First-principles data

- Ba3Ti2O6 (space group I4/mmm): r²SCAN+U real part of the dielectric constant at a wavelength of 633 nm 4.0, imaginary dielectric function ε2(633 nm) 2.3
- tetragonal LaCuOS (space group No. 129), missing La atom (VLa), under the most favorable growth conditions for the defect: r²SCAN with HSE06 band edges (remark: further charges may be stable) energy of formation for net charge -3 with the electron chemical potential at the VBM 5.33 eV
- Ti3MoCo2 (space group P4/mmm): DFT (r2SCAN) g(EF) 0.70 per eV per atom
- LaO2 (space group Immm), (100) surface, 11.1 Å film: r²SCAN+rVV10 surface EA 2.06 eV
- alpha-Mg3As2, Mg-site Al (AlMg), under the most favorable growth conditions for the defect: r²SCAN with HSE06 band edges energy of formation for net charge +1 with the electron chemical potential at the VBM -0.78 eV, energy of formation for net charge 0 with the electron chemical potential at the VBM 1.24 eV, energy of formation for net charge -1 with the electron chemical potential at the VBM 3.46 eV
- orthorhombic Ag2GeTe3 (space group No. 36): r²SCAN+rVV10 E_hull 19 meV/atom, cohesive energy Ec 3.03 eV/atom, crystallographic density Dx 6.04 g/cm3, energy of formation including the spin-orbit interaction -0.041 eV/atom
- tetragonal ScMg4Cu5 (space group No. 123): DFT (r2SCAN) scandium electric field gradient (Vzz) -0.71 ×10²¹ V/m², asymmetry parameter of the electric field gradient at Sc 0.00, abs(CQ) for Sc 3.80 MHz, max. NQR freq. (Sc) 0.814 MHz
- trigonal HgMg3S2Te2 (space group No. 156): DFT (r2SCAN) lowest optical phonon frequency at Γ (imaginary shown as negative) 23.92 cm-1
- MgGe0.875Si0.125As2 (space group No. 122), random mixed crystal: hybrid DFT (HSE06) theoretical SOC-corrected band gap 1.55 eV
- BaZnGeSe4 (space group Ama2): Boltzmann equation in the hybrid HSE06 coherence fraction κC/κL at 300 K (HSE06, BTE) 6.11 %, HSE06 Boltzmann-transport lattice thermal conductivity anisotropy (highest/lowest direction) at 300 K 2.42, smallest eigenvalue of κ_lat (HSE06, phonon BTE, T = 300 K) 1.04 W/(m·K), mean relative phonon linewidth at 300 K (BTE, HSE06) 1.98 %, HSE06-BTE ⟨κl⟩ at 300 K 1.55 W/(m·K), κl,avg (HSE06, T = 300 K, grain size 20 nm) 0.778 W/(m·K)
- elpasolite Cs2NaYbCl6, under biaxial strain of +1.2% in the (001) plane: hybrid DFT (HSE06) conduction-band effective mass 0.38 m0
- triclinic ZnV2Te2O10 (space group No. 2), temperature: 600 K: DFT (r2SCAN) phononic part of the thermal conductivity 1.8 W/(m·K), isotopically pure κph 1.8 W/(m·K), κph with boundary scattering for 100 nm grains 1.6 W/(m·K), phonon thermal diffusivity 0.56 mm²/s, isochoric volumetric heat capacity 3.15 MJ/(m³ K), anharmonic phonon linewidth as a percentage of phonon frequency (weighted by heat capacity) 6.6
- tetragonal RhSnSbO6 (space group No. 102), temperature: 300 K: DFT (r2SCAN) phononic part of the thermal conductivity 34 W/(m·K), isotopically pure κph 35 W/(m·K), κph with boundary scattering for 100 nm grains 17 W/(m·K), phonon thermal diffusivity 13 mm²/s, isochoric volumetric heat capacity 2.61 MJ/(m³ K), anharmonic phonon linewidth as a percentage of phonon frequency (weighted by heat capacity) 0.55
- orthorhombic Sr2PdZn5 (space group No. 63): DFT (r2SCAN) unscreened free-electron (Drude) plasma energy 3.60 eV, unscreened plasma energy (minimum over polarisation directions) 3.17 eV, lowest plasmon energy 10.37 eV, quasi-static Q_LSPR (−ε1/ε2) at 633 nm 0.76, solar energy absorption of an opaque layer 29 %, visible transmittance T_vis at a film thickness of 10 nm 27 %
- orthorhombic Ti4TaB6 (space group No. 65): DFT (r2SCAN) (remark: metallic, and in good metals electrons carry most of the heat) B/G ratio 1.09, longitudinal sound velocity 9.04 km s⁻¹, transverse sound velocity 5.80 km s⁻¹, mean sound velocity vm 6.37 km s⁻¹, Debye temperature 877 K, κ_min 2.5 W/(m·K)
- tetragonal Zr2NbH6 (space group No. 139): DFT (r2SCAN) ΔE for H2 release 0.48 eV per molecule, first-stage gravimetric H2 release capacity 0.36 %
- monoclinic Sr2InTaO6 (space group No. 12), In antisite on the Sr site (InSr): DD-RSH-CAM transition level ε(1+/1−) measured from the VBM 4.14 eV, transition level ε(1+/1−) measured down from the CBM 2.97 eV, transition level ε(1−/3−) measured from the VBM 5.92 eV, transition level ε(1−/3−) measured down from the CBM 1.18 eV
- Mg3CoO4 (space group Pm-3m): r²SCAN+U+rVV10 crystallographic density Dx 4.36 g/cm3, E_compound − E_competing phases -2 meV/atom
- double perovskite Cs2NaTbCl6: r²SCAN+rVV10 vibrational Helmholtz free energy at 50 K 21 meV/atom, vibrational Helmholtz free energy at 100 K 13 meV/atom, vibrational Helmholtz free energy at 200 K -17 meV/atom, vibrational Helmholtz free energy at 298 K -58 meV/atom, vibrational Helmholtz free energy at 600 K -227 meV/atom, vibrational Helmholtz free energy at 1000 K -511 meV/atom
- monoclinic CsRbCuBr4 (space group No. 4): r²SCAN+U+rVV10 average spin moment ms per Cu site including the moments it induces 1 Bohr magnetons
- tetragonal LaCrCl2F4 (space group No. 139), FM spin arrangement: BLYP atomic volume 24.0 Å3/atom
- monoclinic La2CeYN4 (space group No. 10): DFT (r2SCAN) yttrium electric field gradient (Vzz) 2.42 ×10²¹ V/m², asymmetry parameter of the electric field gradient at Y 0.40
- InSe (0001) (P-6m2) on PbBrF (001) (P4/nmm): r²SCAN+rVV10 interface separation energy 0.18 J m⁻², shortest film–substrate distance 3.61 Å, dipole-induced potential shift at the interface 0.00 eV
- monoclinic HfO2 (space group No. 14), Mg–Sc defect pair (MgHf–ScHf): hybrid DFT (HSE06) (remark: the host may rearrange around Mg_Hf–Sc_Hf(+2); the host may rearrange around Mg_Hf(+1); the host may rearrange around Sc_Hf(+1)) Eb (positive means attraction) for (Mg_Hf–Sc_Hf)^{2+} from Mg_Hf^{1+} + Sc_Hf^{1+} 0.68 eV